r2SCAN predicts that Ba1 Na2 O1 S4 U1 (Pm, #6) has a density of 4.46 g/cm³, an energy above the convex hull of competing phases of 143 meV per atom and a cohesive energy of 4.57 eV atom⁻¹. r²SCAN+D4 gives Bi1 Hg1 I1 O2 (C2/c, #15) a density of 8.18 g/cm³ and an energy above the convex hull of competing phases of 31 meV per atom. r²SCAN+U gives Ge2 Mn5 Na2 O10 (C2, #5) a density of 3.97 g/cm³ and an energy above the convex hull of competing phases of 60 meV per atom. r²SCAN+rVV10 predicts that Bi3 Br1 Cl3 Sb1 (C2/m, #12) has a density of 6.15 g/cm³ and a cohesive energy of 2.70 eV atom⁻¹. r2SCAN gives Co3 Ta1 (R-3m, #166) a density of 12.54 g/cm³, a cohesive energy of 5.62 eV atom⁻¹ and an electronic density of states at the Fermi level N(E$_F$) of 0.67 per eV per atom. As measured, Co3 Ta1 (α, Cu3Au type, Pm-3m) has a density of 12.25 g/cm³ (X-ray density, metastable phase, X-ray diffraction). r²SCAN+U predicts that F5 Ni2 (Cmmm, #65) has a density of 3.94 g/cm³, an energy above the convex hull of competing phases of 70 meV per atom and an electronic density of states at the Fermi level N(E$_F$) of 0.13 per eV per atom. PBEsol gives Na1 Nb1 O2 (P6$_3$/mmc, #194) a density of 5.68 g/cm³. r²SCAN+rVV10 predicts that Ag1 F1 Pb1 Se1 (Cmme, #67) has a density of 8.28 g/cm³, an energy above the convex hull of competing phases of 25 meV per atom and a cohesive energy of 3.63 eV atom⁻¹. r2SCAN gives Ga1 Ir4 Mn2 Zn1 (P4/mmm, #123) a density of 15.31 g/cm³, an energy above the convex hull of competing phases of 25 meV per atom, a cohesive energy of 5.32 eV atom⁻¹ and an electronic density of states at the Fermi level N(E$_F$) of 0.43 per eV per atom. r²SCAN+rVV10 predicts that LiLa3S4 (Pm-3m) has a density of 4.68 g/cm³, an energy above the convex hull of competing phases of 24 meV per atom, a cohesive energy of 5.61 eV atom⁻¹ and an electronic density of states at the Fermi level N(E$_F$) of 0.27 per eV per atom. rev-vdW-DF2 predicts that Au3 K1 O2 (P-3m1, #164) has a density of 8.04 g/cm³ and an energy above the convex hull of competing phases of 334 meV per atom. r²SCAN+rVV10 gives Hf5 Mn1 Te2 (I4/mcm, #140) a density of 12.25 g/cm³, an energy above the convex hull of competing phases of 47 meV per atom, a cohesive energy of 5.67 eV atom⁻¹ and an electronic density of states at the Fermi level N(E$_F$) of 0.64 per eV per atom. r2SCAN gives H4 K2 Mg1 (I4/mmm, #139) a density of 1.63 g/cm³, an energy above the convex hull of competing phases of -6 meV per atom and a cohesive energy of 2.17 eV atom⁻¹. r2SCAN gives Lu3Pt4Al7 (Immm) a density of 9.97 g/cm³, an energy above the convex hull of competing phases of 58 meV per atom, a cohesive energy of 5.39 eV atom⁻¹ and an electronic density of states at the Fermi level N(E$_F$) of 0.39 per eV per atom. r2SCAN gives Mo1 N3 Sc1 (Pnma, #62) a density of 5.62 g/cm³, a cohesive energy of 5.72 eV atom⁻¹ and an electronic density of states at the Fermi level N(E$_F$) of 0.03 per eV per atom. r2SCAN predicts that ilmenite magnesium titanate has a density of 3.90 g/cm³, an energy above the convex hull of competing phases of -20 meV per atom and a cohesive energy of 6.22 eV atom⁻¹. When it is measured, the density is 4 g/cm³ (hexagonal, approximate). r2SCAN gives Ni1 O6 Re2 (P4$_2$/mnm, #136) a density of 9.47 g/cm³ and an electronic density of states at the Fermi level N(E$_F$) of 0.39 per eV per atom. r2SCAN predicts that Mg2 Mn3 N10 Si5 (Cm, #8) has a density of 3.84 g/cm³, an energy above the convex hull of competing phases of 56 meV per atom and a cohesive energy of 5.33 eV atom⁻¹. PBE gives Co1 Si1 Ti1 (Pnma, #62) a density of 5.73 g/cm³, an energy above the convex hull of competing phases of -73 meV per atom, a cohesive energy of 5.77 eV atom⁻¹ and an electronic density of states at the Fermi level N(E$_F$) of 0.92 per eV per atom. r2SCAN gives LiLuPtAl (F-43m) a density of 9.89 g/cm³, a cohesive energy of 4.67 eV atom⁻¹ and an electronic density of states at the Fermi level N(E$_F$) of 0.685 per eV per atom. r2SCAN gives 2H-LiTaS$_2$ a density of 6.67 g/cm³, an energy above the convex hull of competing phases of -48 meV per atom and a cohesive energy of 5.31 eV atom⁻¹. r2SCAN gives NaCaCrH6 (F-43m) a density of 2.13 g/cm³, an energy above the convex hull of competing phases of -11 meV per atom and a cohesive energy of 2.66 eV atom⁻¹. r2SCAN gives B1 Co1 W1 (P-62m, #189) a density of 13.77 g/cm³, an energy above the convex hull of competing phases of 93 meV per atom, a cohesive energy of 6.57 eV atom⁻¹ and an electronic density of states at the Fermi level N(E$_F$) of 0.51 per eV per atom. As measured, B1 Co1 W1 (Pnma) has a density of 13.69 g/cm³. r2SCAN gives Cu1 Lu1 Te2 (P3m1, #156) a density of 7.50 g/cm³, an energy above the convex hull of competing phases of 37 meV per atom and a cohesive energy of 4.16 eV atom⁻¹.